Computed values

When Zr4CoNi3 (No. 25) is calculated with DFT-r2SCAN, the energy of formation is -0.40 eV/atom. When TaWSi2C4 (No. 156) is calculated with BLYP, the energy of formation is -0.03 eV/atom. When WCo3Al2 (P4/mmm) is calculated with DFT-r2SCAN, the energy of formation is -0.31 eV/atom. When beta-Y2Si2O7 (C2/m) is calculated with SCAN (remark: doubtful: it includes the strain energy of another functional's geometry), the energy of formation is -3.60 eV/atom.